First-principles data

zinc silicon nitride (ZnSiN<sub>2</sub>) [R3m, No. 160], (0001) biaxial strain, ε = +0.75% by vdW-DF -> m<sub>e</sub>* 0.20 m_e
Li3As [P63/mmc], on the lattice of Li3P by DFT-PBE -> m<sub>e</sub>* 0.27 m_e